r2SCAN+U+rVV10 run on Cs₄CuSb₂Cl₁₂ [No. 12] finished: cell volume V = 1129 Å³, number of atoms in the cell = 38
LDA run on ordered Cd₀.₅Hg₀.₅Se₀.₇₅Te₀.₂₅ [No. 156] finished: unit cell volume = 230.7 Å³, number of atoms in the cell = 8, volume per atom = 28.83 Å³
PBEsol+D3 run on CO₂ [No. 180] finished: cell volume = 73.06 Å³, number of atoms in the cell = 9
PBE run on K₂CuVSe₄ [No. 70] finished: unit-cell volume (Z = 8) = 1836 Å³
PBE+D3(BJ) run on InS [No. 194] finished: unit cell volume (8 atoms) = 210.2 Å³
PBEsol run on GaSeF [P63mc] finished: cell volume V (Z = 2) = 94.98 Å³
HSE06 run on Sc₃Co₂Ag₃ [No. 189] finished: unit-cell volume = 137.5 Å³, number of formula units Z = 1
GFN1-xTB (tight binding) run on GeSiC2 [P-4m2] finished: volume of the unit cell = 47.08 Å³, number of formula units Z = 1, volume per atom = 11.77 Å³
r2SCAN run on SiGe₇ [No. 25] finished: volume of the conventional unit cell = 179.5 Å³, number of formula units Z = 1
r2SCAN run on Ag₂Zn₂F₇ [No. 227] finished: cell volume = 1116 Å³, number of formula units Z = 8
LDA run on Ge₃C [No. 12] finished: conventional cell volume (Z = 4) = 258.3 Å³
PBEsol run on V₂WRe₂ [No. 166] finished: cell volume (hexagonal axes) = 210.8 Å³, number of formula units Z = 3, volume per atom = 14.05 Å³
PBEsol run on beta-SbO₂ finished: unit cell volume = 308.5 Å³, number of atoms in the cell = 24, volume per atom = 12.85 Å³
HSE06 run on CuAuV₂O₆ [No. 146] finished: volume of the conventional unit cell (hexagonal axes, 30 atoms) = 354.5 Å³
r2SCAN+rVV10 run on marcasite FeTe₂ [No. 58] finished: unit cell volume = 125.4 Å³, number of atoms in the cell = 6
PBEsol run on RuPd₃ [No. 221] finished: volume of the unit cell = 56.81 Å³, number of atoms in the cell = 4, volume per atom = 14.20 Å³
optB88-vdW run on HfZr₃C₄ [No. 65] finished: cell volume V = 205.5 Å³, number of formula units Z = 2, volume per atom = 12.85 Å³
LDA run on ScGa₂AlN₄ [No. 111] finished: unit cell volume = 93.84 Å³, number of formula units Z = 1
HSE06 run on L12 AgCu₃ [No. 221] finished: unit-cell volume = 54.00 Å³, number of formula units Z = 1, volume per atom = 13.50 Å³
r2SCAN+rVV10 run on Li₂HgS₂ [No. 33] finished: volume of the conventional unit cell = 387.0 Å³, number of atoms in the cell = 20, volume per atom = 19.35 Å³
PBEsol run on Fe₂Sn₁₃ [No. 2] finished: cell volume = 373.6 Å³, number of atoms in the cell = 15
r2SCAN run on CsGd₂Ru₈Si₄As₄ [No. 123] finished: cell volume V (19 atoms) = 420.7 Å³
HSE06 run on MgCuP [No. 129] finished: volume of the conventional unit cell (Z = 2) = 90.84 Å³, volume per atom = 15.14 Å³
MACE-MPA-0 (machine-learned potential) run on Lu₃LaB [No. 221] finished: cell volume (Z = 1) = 133.4 Å³
PBEsol run on Ru₃Cu₂ [No. 166] finished: unit cell volume (hexagonal axes, Z = 3) = 192.5 Å³
r2SCAN run on CsCl-type YAu finished: unit cell volume (Z = 1) = 46.17 Å³, volume per atom = 23.08 Å³
SevenNet-l3i5 (machine-learned potential) run on HfMoCN [No. 156] finished: volume of the unit cell = 45.17 Å³, number of atoms in the cell = 4
r2SCAN+rVV10 run on Zn₃Sn₃P₄ [No. 2] finished: volume of the conventional unit cell (80 atoms) = 1891 Å³
r2SCAN run on NaCu₃O₄ [No. 223] finished: unit-cell volume = 157.8 Å³, number of atoms in the cell = 16
PET-OMat-S (machine-learned potential) run on AuAg₂Se₂ [No. 12] (remark: doubtful: it relaxed to a cell whose proportions differ from the given one's by over 8%) finished: unit-cell volume (Z = 4) = 531.9 Å³
r2SCAN run on SrNiGe₂ [No. 63] finished: unit cell volume = 315.8 Å³, number of formula units Z = 4
PBEsol run on InAl₂BSb₄ [No. 156] finished: cell volume = 221.1 Å³, number of formula units Z = 1, volume per atom = 27.64 Å³